Calculated properties

DFT-r2SCAN run on Pd3SnO6 (Cmmm, #65) finished: number of electrons in occupied 4d states per Pd atom = 8.3, occupied Pd 4d band center relative to the Fermi level = -3.42 eV, number of electrons in occupied 5s states per Sn atom = 0.8, occupied Sn 5s band center relative to the Fermi level = -7.79 eV, number of electrons in occupied 5p states per Sn atom = 0.9, occupied Sn 5p band center relative to the Fermi level = -5.67 eV
DFT-PBEsol run on RuCo2NiAl4 (P4/mmm, #123), +2.4% biaxial strain in the (100) plane finished: net spin moment = 0.01 μB/atom
r²SCAN with HSE06 band edges run on benitoite-type BaSnSi3O9, antimony substitutional on tin (Sb_Sn), in the growth that favours it most finished: defect formation energy at the valence band maximum (q = +1) = -3.38 eV, defect formation energy at the valence band maximum (q = -1) = 5.33 eV
DFT-r2SCAN run on Cu2AgAu2Al2 (C2/m, #12) finished: product of resistivity and electron mean free path along the least favourable axis = 13.6 ×10⁻¹⁶ Ω m²
r²SCAN+rVV10 run on Ag2IF (Cmce, #64) finished: calculated min. direct gap (incl. SOC) = 1.38 eV
DFT-HSE06 run on Pb2CdSn3Se6 (C2/m, #12) finished: calculated direct gap Eg,dir = 0.754 eV
r²SCAN + SOC run on K5PaO5 (C2/m) finished: valence-band spin-splitting energy = 0.00 meV, linear-in-k valence-band spin-splitting parameter = 0.00 eV Å, spin splitting of the conduction band = 0.00 meV, SOC-induced spin-splitting parameter α (conduction band) = 0.00 eV Å
DFT (LDA) run on TaNbWSi6 (Fmm2, #42) finished: E_form = -0.49 eV atom⁻¹
DFT-r2SCAN run on Ti4MnCo5 (P4/mmm) finished: absorptive part of the interband relative permittivity at 3 eV = 28, absorptive part of the interband relative permittivity at 5 eV = 8.9
DFT-r2SCAN run on UVB4 (Pbam) finished: number of electrons in occupied 6d states per U atom = 2.8, occupied U 6d band center relative to the Fermi level = -4.05 eV, number of electrons in occupied 5f states per U atom = 2.8, occupied U 5f band center relative to the Fermi level = -1.01 eV, number of electrons in occupied 3d states per V atom = 3.7, occupied V 3d band center relative to the Fermi level = -2.22 eV
r²SCAN with HSE06 band edges run on YWN3 (P21/m), N on W's site finished: (3+/-) defect level above the top of the valence band = 0.98 eV, (3+/-) defect level below the bottom of the conduction band = 1.40 eV
vdW-DF3-opt1 run on ZrAuGe2 (C2/m, #12) finished: density of states within about 0.4 eV of the Fermi energy = 0.456 states/eV per atom